r2SCAN+SOC gives electrons in α-cesium lead chloride a maximum S²σ/τ at 300 K of 1.7 ×10¹⁰ W/(m K² s), a maximum S²σ/τ at 600 K of 4.8 ×10¹⁰ W/(m K² s) and a maximum S²σ/τ at 900 K of 10 ×10¹⁰ W/(m K² s).
r²SCAN gives a neutral N vacancy (site 2 of 6) in In2GaAl3N6 (Pm) (24-atom cell, from the pure elements) a defect formation energy of 3.51 eV.
r²SCAN predicts that Al$_2$MnHf (#123) has an interband imaginary permittivity ε″ at 0.5 eV of 64, an interband imaginary permittivity ε″ at 0.75 eV of 58, an interband imaginary permittivity ε″ at 1 eV of 43, an interband imaginary permittivity ε″ at 1.25 eV of 31, an interband imaginary permittivity ε″ at 1.5 eV of 24 and an interband imaginary permittivity ε″ at 2 eV of 19.
r²SCAN predicts that IrMnTiGe (#216) has an average on-site harmonic force constant for titanium of 216 N/m, an average on-site harmonic force constant for manganese of 184 N/m, an average on-site harmonic force constant for iridium of 249 N/m and an average on-site harmonic force constant for germanium of 171 N/m.
r2SCAN+rVV10 predicts that Ba2YTaS6 (Fm-3m) has a B$_0$ of 75 GPa.
r²SCAN gives Sc$_6$P$_2$Te$_3$Se (#12) a CIE L* of 61, an a* (CIELAB colour) of 4, a yellowness (b*) of 1 and a C* (CIELAB color) of 4.
r2SCAN+rVV10 with HSE06 band edges gives a F-on-Se substitution (FSe) in TeSe (#1) (site 1a at 0.5 0.23 0.68, in the growth that favours it most) a formation energy in the +1 charge state with the Fermi level at the valence band maximum of 0.70 eV, a formation energy in the 0 charge state with the Fermi level at the valence band maximum of 1.14 eV and a formation energy in the -1 charge state with the Fermi level at the valence band maximum of 1.68 eV.
r2SCAN+rVV10 predicts that CrBeCs$_2$S$_4$ (#70) (at 300 K) has a 50% quantile of the κ$_L$-weighted phonon frequency distribution for a 100 nm grain size of 47 cm⁻¹ and a 90% quantile of the κ$_L$-weighted phonon frequency distribution for a 100 nm grain size of 233 cm⁻¹.
r2SCAN+rVV10 predicts that cubic hafnium oxide (111) covered by orthorhombic dimolybdenum carbide (101) (remark: this method failed a lab check: work of separation) has an ideal work of separation (W$_{sep}$) of 1.69 J/m2.
mTASK predicts that MoWRuO$_8$ (#8) has a DOS within ~0.4 eV of E$_F$ of 0.191 states/eV per atom.
r²SCAN predicts that SnCoTiLi (#216) has a G of 77.1 GPa and an elastic modulus (E) of 194 GPa.
r²SCAN gives Sr4PdAu3 (Pmm2) an elastic modulus c$_{44}$ of 24.0 GPa, an elastic modulus c$_{55}$ of 18.5 GPa and an elastic modulus c$_{66}$ of 24.9 GPa.
LDA predicts that Sr$_2$LiNTe (#123) has an average volume per atom of 22.4 Å³ per atom.
r²SCAN gives kesterite Cu2ZnGeS4 (I-4) an EFG tensor eigenvalue V$_{zz}$ for Zn of -0.84 ×10²¹ V/m², an EFG asymmetry parameter η at the Zn site of 0.00, a magnitude of the Zn quadrupole coupling constant of 2.47 MHz, a frequency of the uppermost Zn NQR line of 0.741 MHz, an EFG tensor eigenvalue V$_{zz}$ for Ge of -0.096 ×10²¹ V/m² and an EFG asymmetry parameter η at the Ge site of 0.00.
r²SCAN gives a (2 1 $\bar{2}$)-oriented Ti$_4$Sc$_7$N$_{12}$ surface (#2) an E$_{vac}$ − E$_F$ of 2.98 eV.
r²SCAN gives a (2 1 0)-oriented B1 potassium hydride surface (top layer half a plane of KH, then KH) a shift of the outer K atoms toward the vacuum, relative to the slab midplane of -0.01 Å and a shift of the outer H atoms toward the vacuum, relative to the slab midplane of -0.04 Å.